{"compound": "orthorhombic Y4C2Sb", "space_group": "Cmcm", "system": "yttrium 3d core state, reference: yttrium, in space group 194", "method": "DFT (r2SCAN)", "binding energy relative to the Fermi level [eV]": 155.70, "ΔBE [eV]": -0.10, "initial-state contribution to the binding energy shift [eV]": -0.63, "screening correction to the initial-state core-level shift [eV]": 0.54}
{"compound": "Na3Tl3VI8", "space_group": "R-3m", "method": "r2SCAN+U+rVV10", "occupied I 5p band centre relative to the VBM [eV]": -1.88}
{"compound": "Hf2TiTaN", "space_group": "P4/mmm", "method": "DFT (r2SCAN)", "frequency of the lowest Γ-point optical mode (negative values denote imaginary frequencies) [cm⁻¹]": 120.4}
{"compound": "monoclinic Na2MnS2O8", "space_group": "C2/c", "method": "r2SCAN+U", "absolute value of eQV_zz/h at the manganese nucleus [MHz]": 31.5, "highest Mn NQR frequency [MHz]": 9.46, "sulfur electric field gradient (Vzz) [×10²¹ V/m²]": -0.51, "ηQ(S)": 0.29, "absolute value of eQV_zz/h at the sulfur nucleus [MHz]": 0.848, "highest S NQR frequency [MHz]": 0.430}
{"compound": "cubic GaAs", "system": "Ga-site Sn (Sn_Ga), in the growth that favours it most", "method": "r2SCAN with HSE06 band edges", "remark": "further charges may be stable", "formation energy for EF in the middle of the band gap [eV]": 0.29}
{"compound": "Mg8Ir2Ag", "space_group": "C2/m", "method": "DFT (r2SCAN)", "elastic tensor component C44 [GPa]": 44.6, "elastic tensor component C55 [GPa]": 11.1, "elastic tensor component C66 [GPa]": 49.8, "elastic tensor component C15 [GPa]": -16.2, "elastic tensor component C25 [GPa]": 4.3, "elastic tensor component C35 [GPa]": -0.5}
{"compound": "KTi2SbO6", "space_group": "Pmm2", "method": "DFT (r2SCAN)", "computed minimum direct band gap [eV]": 3.17}
{"compound": "rhombohedral Fe8Hf3Ge", "space_group": "R3m", "method": "DFT (r2SCAN)", "DOS(EF) [per eV per atom]": 0.40}
{"compound": "La2Rh7", "space_group": "R-3m", "method": "DFT (r2SCAN)", "shear modulus G [GPa]": 56.2, "modulus of elasticity in tension [GPa]": 151, "Poisson ratio (ν)": 0.35, "crystal density [g/cm³]": 10.3, "B [GPa]": 165, "universal anisotropy index A^U": 0.37}
{"compound": "chalcopyrite CdSiAs2", "space_group": "I-42d", "method": "DD-PBE0", "computed largest energy gap near the Fermi level [eV]": 1.076, "computed electronic gap between occupied and empty levels [eV]": 1.076, "measured": "band gap 1.55 eV (chalcopyrite, at Γ)"}
{"compound": "tetragonal Ga2ZnPdSr", "space_group": "I-4m2", "method": "DFT (r2SCAN)", "bulk modulus B0 [GPa]": 69}
{"compound": "orthorhombic TaCs3S4", "space_group": "Pnma", "system": "at 300 K", "method": "r2SCAN+rVV10", "lattice thermal conductivity along the a axis within a single 100 nm grain [W/(m·K)]": 0.24, "single-grain lattice thermal conductivity κl (b axis, 100 nm grain) [W/(m·K)]": 0.28, "κL ∥ c (within one 100 nm grain) [W/(m·K)]": 0.23}
{"compound": "trigonal Sb2Te3", "space_group": "P-3m1", "system": "hole transport", "method": "HSE06 + spin-orbit coupling", "600 K Seebeck coefficient when doped to 1e+18 carriers per cubic centimeter [μV/K]": 85, "600 K Seebeck coefficient when doped to 1e+19 carriers per cubic centimeter [μV/K]": 245, "600 K Seebeck coefficient when doped to 1e+20 carriers per cubic centimeter [μV/K]": 172, "600 K Seebeck coefficient when doped to 1e+21 carriers per cubic centimeter [μV/K]": 81}
{"compound": "orthorhombic GeTe2", "space_group": "Fdd2", "method": "r2SCAN+rVV10", "bulk modulus B0 [GPa]": 18}
{"compound": "HfMgTi2As2", "space_group": "I4mm", "method": "HSEsol", "computed band gap [eV]": 0.00}
{"compound": "tetragonal ZrGeSb", "space_group": "P4/nmm", "method": "DFT (r2SCAN)", "αV/3 at 300 K [×10⁻⁶ K⁻¹]": 10.8, "mean coefficient of linear thermal expansion from 300 to 1000 K [×10⁻⁶ K⁻¹]": 11.3, "mean linear CTE at 300 K (full QHA) [×10⁻⁶ K⁻¹]": 11.4, "electronic part of the thermal expansion [×10⁻⁶ K⁻¹]": 0.1, "Gruneisen constant at 300 K": 1.77, "thermal pressure coefficient at 300 K [MPa/K]": 3.3}